{"compound": "Mg₃Al₄Ge₂", "space_group": "P-62m", "method": "r2SCAN meta-GGA", "plasma energy [eV]": 5.66, "√⟨v_F²⟩ [×10⁵ m/s]": 8.16, "ρ·λ [×10⁻¹⁶ Ω m²]": 13.5, "lowest plasma frequency ωp [eV]": 4.95, "Drude plasma energy (maximum over directions) [eV]": 6.86, "product of resistivity and electron mean free path along the most favourable axis [×10⁻¹⁶ Ω m²]": 9.89}
{"compound": "Ni₃Cd₄", "space_group": "R-3m", "method": "MACE-MPA-0 (machine-learned potential)", "GH [GPa]": 16.85, "Young's modulus E in the Hill approximation [GPa]": 46.74, "single-crystal elastic constant C11 [GPa]": 90.45, "single-crystal elastic constant C12 [GPa]": 64.34, "single-crystal elastic constant C13 [GPa]": 56.80, "single-crystal elastic constant C33 [GPa]": 85.91}
{"compound": "rhombohedral LaAlO3", "space_group": "R-3c", "method": "r2SCAN meta-GGA", "root-mean-square displacement of La along one axis at 0 K [Å]": 0.032, "root-mean-square displacement of Al along one axis at 0 K [Å]": 0.041, "root-mean-square displacement of O along one axis at 0 K [Å]": 0.055}
{"compound": "ScCoBi", "space_group": "F-43m", "method": "r2SCAN meta-GGA", "number of 3d electrons per scandium atom in filled states": 1.9, "occupied Sc 3d band center relative to the Fermi level [eV]": -1.77, "number of 3d electrons per cobalt atom in filled states": 8.0, "occupied Co 3d band center relative to the Fermi level [eV]": -1.66, "number of 6s electrons per bismuth atom in filled states": 1.7, "occupied Bi 6s band center relative to the Fermi level [eV]": -11.47}
{"compound": "ordered SrSn₀.₅Ge₁.₅", "space_group": "Pnma", "method": "r2SCAN meta-GGA", "mean atomic volume [Å³/atom]": 27}
{"compound": "Pd3HgH", "space_group": "Pm-3m", "method": "r2SCAN meta-GGA", "main component Vzz of the EFG tensor at Pd [×10²¹ V/m²]": -2.31, "(Vxx − Vyy)/Vzz at the Pd site": 0.00, "size of the Pd NMR quadrupolar coupling CQ [MHz]": 36.8, "highest zero-field quadrupole resonance frequency of the Pd nuclei [MHz]": 11.0, "main component Vzz of the EFG tensor at Hg [×10²¹ V/m²]": 0.00, "main component Vzz of the EFG tensor at H [×10²¹ V/m²]": 0.00}
{"compound": "K₃NaAg₄(NO₃)₄F₄", "space_group": "Pm", "method": "r2SCAN meta-GGA", "net spin moment [μ_B/atom]": 0.0}
{"compound": "HfZnGa", "space_group": "P6₃/mmc", "method": "r2SCAN meta-GGA", "imaginary part of the dielectric constant due to interband transitions at 0.5 eV": 13, "imaginary part of the dielectric constant due to interband transitions at 0.75 eV": 17, "imaginary part of the dielectric constant due to interband transitions at 1 eV": 22, "imaginary part of the dielectric constant due to interband transitions at 1.25 eV": 24, "imaginary part of the dielectric constant due to interband transitions at 1.5 eV": 24, "imaginary part of the dielectric constant due to interband transitions at 2 eV": 19}